With r2SCAN+D3(BJ)-ATM, we obtain for BiInAuAgSn (P3m1) a unit cell volume (10 atoms) of 281.5 Å³. With B3LYP, we obtain for barium chromate(V) (R-3m) a unit cell volume (hexagonal axes, 39 atoms) of 635.7 Å³.